Simulation summary

HSE06 gives BiGaCl₆ [R3̄] a heat of formation of -1.00 eV/atom.